Ti2Rh2SbAs (Pm), Ge on As's site, site 1a at 0.25 0 0.24, in the growth that favours it most
functional: r2SCAN with HSE06 band edges
formation energy with Fermi level at valence band top (charge 0): 0.49 eV
formation energy with Fermi level at valence band top (charge -1): 0.50 eV

Ba<sub>7</sub>Sc<sub>7</sub>F<sub>34</sub> (C2/m, No. 12)
functional: DFT (r2SCAN)
effective density of valence states at 300 K: 7.5e+20 per cm³

CaAgMoCl6 (P-31c)
functional: r2SCAN+U+rVV10
energy above hull: 19 meV/atom
density: 3.43 g/cm³

Hf<sub>2</sub>TaSi<sub>2</sub>(2 1 1) slab (P4/mbm, No. 127)
functional: the study of adsorption in BEEF-vdW (on RPBE's structures)
spread of the adsorption energy of H over BEEF-vdW's ensemble: 0.06 eV